When BiNiSc (F-43m) (cell parameters taken from YNiBi) is calculated with PBEsol, the magnetic moment per atom is 0.00 μ_B/atom.
We ran r2SCAN+rVV10 on LaCuSi3 (I4mm) and found that its magnetic moment per atom is 0.00 μ_B/atom.
When ordered TiTa0.5Nb0.5 (Immm) is calculated with r2SCAN+rVV10, the magnetic moment per atom is 0.52 μ_B/atom.
When AgPd2Sc3Sm3 (P-62m) is calculated with r²SCAN (remark: 4f moments left out), the magnetic moment per atom is 0.17 μ_B/atom.
We ran r²SCAN on Ni6B (Ccce) and found that its magnetic moment per atom is 0.33 μ_B/atom.
When TaCo2Li3O6 (Fddd) is calculated with r2SCAN+U, the magnetic moment per atom is 0.00 μ_B/atom.
When B33 NiZr is calculated with PBE, the magnetic moment per atom is 0.00 μ_B/atom.
When AlNi2Si (P2_1) is calculated with r²SCAN, the magnetic moment per atom is 0.00 μ_B/atom.
We ran r²SCAN on W3Mg2Cs2O12 (P2_13) and found that its magnetic moment per atom is 0.00 μ_B/atom.
We ran PBE on Ga2Be15Rh2 (P-6m2) and found that its magnetic moment per atom is 0.00 μ_B/atom.
We ran r2SCAN+rVV10 on ordered Sr0.5Ca0.5ClF (P4mm) and found that its magnetic moment per atom is 0.00 μ_B/atom.
We ran r2SCAN+rVV10 on Rb2HfSe3 (R-3) and found that its magnetic moment per atom is 0.00 μ_B/atom.
We ran r²SCAN on BiTl2NaF6 (Fm-3m) and found that its magnetic moment per atom is 0.00 μ_B/atom.
When Ti3Cd2 (I4/mmm) is calculated with r2SCAN+rVV10, the magnetic moment per atom is 0.00 μ_B/atom.
When NiBa2 (Pa-3) is calculated with r²SCAN, the magnetic moment per atom is 0.00 μ_B/atom.
We ran r²SCAN on WSnBa2O6 (Fm-3m) and found that its magnetic moment per atom is 0.00 μ_B/atom.
We ran r2SCAN+rVV10 on Ca3InSb3 (Pnma) and found that its magnetic moment per atom is 0.00 μ_B/atom.
When NiCaC (P4/mmm) is calculated with r²SCAN (remark: the magnetic order is undecided), the magnetic moment per atom is 0.00 μ_B/atom.
We ran r2SCAN+rVV10 on Mn2SbI (P-6m2) and found that its magnetic moment per atom is 0.00 μ_B/atom.
When BeAl2O4 (P-3m1) is calculated with HSE06, the magnetic moment per atom is 0.00 μ_B/atom.
When MoVB3 (Cmcm) is calculated with r²SCAN, the magnetic moment per atom is 0.00 μ_B/atom.
We ran r²SCAN on Cu2Li (P-62m) and found that its magnetic moment per atom is 0.00 μ_B/atom.
We ran r2SCAN+rVV10 on Tl3YO (P4/nmm) and found that its magnetic moment per atom is 0.00 μ_B/atom.
We ran PBE on H3OPbI3 (R3) and found that its magnetic moment per atom is 0.00 μ_B/atom.
When LiAuI4 (P21/c) is calculated with HSE06+D3, the magnetic moment per atom is 0.00 μ_B/atom.
We ran PBE on CeCu2Si2 (I4/mmm) and found that its magnetic moment per atom is 0.00 μ_B/atom.
When Pt2YSi (Pnma) is calculated with PBE, the magnetic moment per atom is 0.00 μ_B/atom.
We ran HSE06 on Li2CrO3 (C2/m) and found that its magnetic moment per atom is 0.00 μ_B/atom.
We ran r2SCAN+rVV10 on TaMoTe2 (P-6) and found that its magnetic moment per atom is 0.00 μ_B/atom.
We ran r²SCAN on NaP (C2221) and found that its magnetic moment per atom is 0.00 μ_B/atom.
We ran r2SCAN+rVV10 on CrMnOCl5 (P1) and found that its magnetic moment per atom is 0.00 μ_B/atom.
We ran rev-vdW-DF2 on AlLiP2Se6 (P312) and found that its magnetic moment per atom is 0.00 μ_B/atom.